We ran r2SCAN on orthorhombic BiMg₂Rb₂As in Imma, orthorhombic and found that its unit cell volume is 782.2 Å³, its number of atoms in the cell is 24 and its volume per atom is 32.59 Å³. When orthorhombic CaZnN₂H₄F₂ in Cmcm, orthorhombic is calculated with HSE06, the unit-cell volume (40 atoms) is 420.8 Å³. When orthorhombic RbSbSiO₅ in Immm, orthorhombic is calculated with r2SCAN, the unit-cell volume (Z = 8) is 958.1 Å³. We ran r2SCAN on rhombohedral Sn₂In₁₅Ba₂ in R3̄m, rhombohedral and found that its unit-cell volume (hexagonal axes, 57 atoms) is 1639 Å³. We ran MACE-MPA-0 (machine-learned potential) on rhodochrosite (MnCO3) in R-3c and found that its unit cell volume (hexagonal axes) is 329.6 Å³ and its number of formula units Z is 6. We ran r2SCAN on orthorhombic SnCa₂SiTe₆ in Pnma, orthorhombic and found that its cell volume V is 1530 Å³ and its number of formula units Z is 4. We ran r2SCAN+D4 on B1 silicon carbide and found that its volume of the conventional unit cell (Z = 4) is 64.77 Å³. When tetragonal SnCa₄Te₅ in I4/m, tetragonal is calculated with r2SCAN, the unit cell volume (20 atoms) is 653.6 Å³. When hexagonal PtLuP in P6̄m2, hexagonal is calculated with PBEsol, the unit cell volume (3 atoms) is 53.33 Å³. When trigonal Al₂LaGe₂ in P3̄m1, trigonal is calculated with PET-OMat-S (machine-learned potential), the volume of the unit cell (Z = 1) is 113.8 Å³ and the volume per atom is 22.76 Å³. We ran PBEsol on HfTi2V6Mn3 in Immm and found that its volume of the unit cell is 318.4 Å³ and its number of formula units Z is 2. We ran r2SCAN+rVV10 on monoclinic FeCo₃Se₄S₄ in C2/m, monoclinic and found that its unit cell volume (24 atoms) is 404.5 Å³ and its volume per atom is 16.86 Å³. We ran r2SCAN on orthorhombic ZrRuCoSi₂ in F222, orthorhombic and found that its volume of the conventional unit cell is 866.0 Å³ and its number of formula units Z is 12. When PbZrS3 in Pnma is calculated with r2SCAN, the unit cell volume (20 atoms) is 492.6 Å³. We ran r2SCAN on monoclinic AlSrSiN₃ in Cc, monoclinic and found that its volume of the conventional unit cell is 293.3 Å³ and its number of atoms in the cell is 24. We ran r2SCAN on orthorhombic Sn₂HgMgCu₄Se₄Te₄ in Amm2, orthorhombic and found that its unit-cell volume (32 atoms) is 869.6 Å³.